We ran r2SCAN+rVV10 on Gd6FeCl10 (P-1) and found that its electrons per atom (filled shells, Gd 5d) is 1.8, its band centre from the valence band top (filled shells, Gd 5d) is -3.28 eV, its electrons per atom (filled shells, Gd 4f) is 7.1, its band centre from the valence band top (filled shells, Gd 4f) is -6.00 eV, its electrons per atom (filled shells, Fe 3d) is 6.9 and its band centre from the valence band top (filled shells, Fe 3d) is -1.77 eV.
We ran r2SCAN on CeThN$_3$H (P3m1) and found that its energy above hull is 16 meV/atom, its cohesive energy is 5.84 eV/atom, its density is 8.31 g/cm³ and its formation energy with spin-orbit coupling is -1.411 eV/atom.
We ran r2SCAN on dicalcium stannate (Imma) and found that its mean phonon frequency (Ca) is 241 cm-1, its mean phonon frequency (Sn) is 199 cm-1 and its mean phonon frequency (O) is 410 cm-1.
We ran r2SCAN on Y$_3$RhCu$_2$ (P-3m1) and found that its colour CIELAB (L*) is 71, its colour CIELAB (a*) is 4, its colour CIELAB (b*) is 5 and its colour CIELAB (C*) is 7.
We ran BEEF-vdW on YCo$_2$Ge$_2$ (I4/mmm) ((001) in-plane biaxial strain of -1.5%) and found that its lowest optical phonon at the zone centre (negative if imaginary) is 140.7 cm⁻¹.
We ran r2SCAN + spin-orbit coupling on SrZrWO$_6$ (P-31c) and found that its r2SCAN gap with the coupling is 3.90 eV.
When ordered AlAs$_{0.4}$Sb$_{0.6}$ (Imm2) is calculated with PET-OMat-S (machine-learned potential), the bulk modulus is 55 GPa.
We ran HSE06 + spin-orbit coupling on free carriers (electrons) in Na$_3$InCl$_6$ (P-31c) and found that its highest power factor over relaxation time (300 K) is 3.3 ×10¹⁰ W/(m K² s), its highest power factor over relaxation time (600 K) is 8.1 ×10¹⁰ W/(m K² s) and its highest power factor over relaxation time (900 K) is 11 ×10¹⁰ W/(m K² s).
We ran HSE06 on Zr$_2$W$_2$N$_3$ (C2/m) (uniaxial strain ε = +1.6% along [100]) and found that its density of states within about 0.2 eV of the Fermi level is 0.194 states/eV per atom, its energy relative to the unstrained cell is 3.123 meV/atom and its uniaxial stress, positive in tension is 5.319 GPa.
We ran r2SCAN on a (10-1)-oriented surface of Ti$_2$FeRu$_4$RhB$_2$ (P2/m) and found that its adsorption energy of H by r2SCAN is -0.989 eV.
When ZrFe$_4$Si$_2$ (Pnnm) is calculated with r2SCAN, the formation energy is -0.41 eV per atom.
We ran r2SCAN on Ce$_3$CuSiS$_7$ (P6$_3$) and found that its nearest neighbours (Si–S) is 2.11 Å, its nearest neighbours (Cu–S) is 2.24 Å and its nearest neighbours (Ce–S) is 2.85 Å.
When CuAlSe2 (P42/m) (+2.25% biaxial strain in the (001) plane) is calculated with SOGGA, the lowest optical phonon at the zone centre (negative if imaginary) is 44.33 cm⁻¹.
When RuZnSn (I4/mmm) is calculated with r2SCAN, the magnetic moment is 0.00 μB per atom.
We ran r2SCAN on Sc$_2$Pt$_3$Al$_9$ (C2/c) and found that its field gradient Vzz (Sc) is -0.90 ×10²¹ V/m², its field gradient's asymmetry (Sc) is 0.29, its quadrupole coupling size (Sc) is 4.76 MHz and its highest NQR line (Sc) is 1.01 MHz.
We ran r2SCAN on Hf$_2$SnP (R3m) and found that its volume is 20.4 Å³ per atom.
We ran r2SCAN+U+rVV10 on Fr$_2$MnBr$_6$ (Fm-3m) and found that its volume is 34.1 Å³ per atom.
When cubic PbS(100) with an orthorhombic CaAg(111) overlayer is calculated with r2SCAN+rVV10 (remark: this method failed a lab check: work of separation), the work of separation is 1.15 J/m².
We ran r2SCAN+rVV10 on Tl$_2$TcI$_4$Cl$_2$ (C2/m) and found that its electron mass (along b) is 0.80 m_e, its electron mass (at 8° from c) is 1.1 m_e and its electron mass (at 8° from the normal to the bc plane) is 3.0 m_e.
When a randomly substituted solid solution of AgAl$_x$Ga$_{1-x}$Se$_2$ (x = 0.75) (I-42d) is calculated with HSE06, the theoretical band gap with spin-orbit coupling is 2.01 eV and the theoretical gap bowing is 0.22 eV.
When La$_2$ZnBi$_4$ (P-4m2) is calculated with r2SCAN+rVV10, the bulk modulus is 57 GPa.
We ran r2SCAN+rVV10 shifted to the HSE06 gap on Cs$_2$CuBr$_3$ (C2/c) and found that its refractive index at long wavelengths is 1.75, its electronic permittivity is 3.06, its refractive index at 589 nm is 1.78, its birefringence at long wavelengths is 0.064, its birefringence at 589 nm is 0.072 and its Abbe number is 33.
We ran r2SCAN on Tm$_2$ReC$_2$ (Pnma) and found that its elastic constant (C44) is 60.7 GPa, its elastic constant (C55) is 103 GPa and its elastic constant (C66) is 76.2 GPa.
When Pb2AlBiO6 (Fm-3m) is calculated with PBEsol (remark: without LO-TO splitting), the highest zone-center phonon is 718 cm⁻¹.